First-principles data

[optPBE-vdW] tetragonal Fe-Ni-Li compound FeNiLi2 (P4mm, tetragonal): volume of the conventional unit cell (4 atoms) = 53.62 Å³
[GGA-PBE] SrPd2Si2 (I4/mmm): unit cell volume (Z = 2) = 188.2 Å³
[SevenNet-l3i5 (machine-learned potential)] tetragonal Sr-Zn-Ga compound SrZn2Ga2 (P4/nmm, tetragonal): unit cell volume = 209.3 Å³, number of atoms in the cell = 10, volume per atom = 20.93 Å³
[r2SCAN meta-GGA] hexagonal Eu-Ga-Sn compound EuGaSn (P6_3/mmc, hexagonal): cell volume V = 321.1 Å³, number of atoms in the cell = 12, volume per atom = 26.76 Å³
[GGA-PBE] monoclinic Ga6P3Sb2As (C2, monoclinic): unit-cell volume (24 atoms) = 579.4 Å³
[GGA-PBEsol] rhombohedral YInAlGaO6 (R3, rhombohedral): cell volume (hexagonal axes, 30 atoms) = 320.6 Å³
[r2SCAN+rVV10] trigonal Hg6SSe4Te (P3m1, trigonal): volume of the conventional unit cell = 352.3 Å³, number of formula units Z = 1, volume per atom = 29.36 Å³
[GGA-PBE] tetragonal uranium neptunium selenide UNpSe5 (P4_2mc, tetragonal): cell volume V (14 atoms) = 322.0 Å³
[r2SCAN meta-GGA] tetragonal Ti-Nb-Pd compound Ti3Nb2Pd (P4/mmm, tetragonal): conventional cell volume = 101.0 Å³, number of formula units Z = 1, volume per atom = 16.83 Å³
[r2SCAN meta-GGA] orthorhombic In3AlAs3Sb (Pmm2, orthorhombic): unit cell volume = 228.7 Å³, number of atoms in the cell = 8, volume per atom = 28.59 Å³
[DFT-LDA] orthorhombic CdS (cadmium sulfide) (Pmmn, orthorhombic): cell volume V = 321.7 Å³, number of atoms in the cell = 12, volume per atom = 26.81 Å³
[HSE06 hybrid DFT] BaAgZn2 (R-3m): volume of the unit cell (hexagonal axes, Z = 3) = 319.2 Å³
[PET-MAD-S 1.6 (machine-learned potential)] Rb2Sr2AsSb (P4mm): cell volume V = 254.8 Å³, number of formula units Z = 1
[r2SCANh] triclinic GeTe7Se8O32 (P1, triclinic): volume of the unit cell = 746.4 Å³, number of formula units Z = 1, volume per atom = 15.55 Å³
[r2SCAN meta-GGA] hexagonal Ho-Mg-In compound HoMgIn (P-62m, hexagonal): conventional cell volume (9 atoms) = 224.2 Å³, volume per atom = 24.91 Å³
[MACE-MPA-0 (machine-learned potential)] Ba6AgIn (P-6m2): volume of the conventional unit cell (8 atoms) = 369.8 Å³
[r2SCAN meta-GGA] monoclinic sodium palladium phosphide NaPdP2 (C2/c, monoclinic): unit-cell volume = 558.7 Å³, number of atoms in the cell = 32
[EAM (force field)] cubic Pt-Cu-Al compound PtCuAl2 (Fm-3m, cubic): volume of the unit cell (Z = 4) = 222.5 Å³
[PET-OMat-S (machine-learned potential)] trigonal Tl3ClBr2 (P-3m1, trigonal): unit-cell volume (Z = 1) = 224.3 Å³, volume per atom = 37.39 Å³
[r2SCAN+U] monoclinic hafnium titanium oxide HfTi3O5 (C2/m, monoclinic): volume of the unit cell = 1702 Å³, number of atoms in the cell = 144, volume per atom = 11.82 Å³
[GGA-PBEsol] tetragonal W-Pt-Ag-Au compound W4Pt4Ag3Au (I4mm, tetragonal): unit cell volume (24 atoms) = 377.1 Å³, volume per atom = 15.71 Å³
[vdW-DF3-opt2] alpha-arsenic telluride: unit cell volume (Z = 4) = 572.8 Å³
[r2SCAN meta-GGA] orthorhombic rubidium gold bromide Rb3AuBr2 (Immm, orthorhombic): volume of the conventional unit cell = 501.5 Å³, number of formula units Z = 2, volume per atom = 41.79 Å³
[r2SCAN+rVV10] trigonal bismuth selenide Bi2Se (P-3m1, trigonal): cell volume = 573.5 Å³, number of atoms in the cell = 18, volume per atom = 31.86 Å³
[r2SCAN+rVV10] triclinic C22H16O (P-1, triclinic): cell volume V = 720.7 Å³, number of atoms in the cell = 78
[GGA-PBEsol] monoclinic magnesium gold indium germanide Mg3Au2InGe3 (Cm, monoclinic): cell volume = 361.4 Å³, number of atoms in the cell = 18, volume per atom = 20.08 Å³
[BEEF-vdW] tetragonal copper gold bismuth selenide Cu2AuBiSe4 (I-42m, tetragonal): unit cell volume = 421.2 Å³, number of atoms in the cell = 16, volume per atom = 26.33 Å³
[PET-OMat-S (machine-learned potential)] VCrIrSi (F-43m): unit cell volume (16 atoms) = 203.4 Å³
[PET-OMAD-S (machine-learned potential)] tetragonal La-Y-Au-Ag compound LaYAu8Ag4 (P4/mmm, tetragonal): unit cell volume = 267.9 Å³, number of atoms in the cell = 14
[r2SCAN+rVV10] monoclinic zirconium vanadium selenide ZrVSe4 (P2/m, monoclinic): unit-cell volume = 137.8 Å³, number of atoms in the cell = 6
[r2SCAN meta-GGA] tetragonal rubidium manganese vanadium oxide Rb2MnVO4 (I-4, tetragonal): unit cell volume (Z = 2) = 272.6 Å³
[r2SCAN meta-GGA] cubic V-W-Mo-Ru compound VWMoRu (F-43m, cubic): cell volume = 234.3 Å³, number of atoms in the cell = 16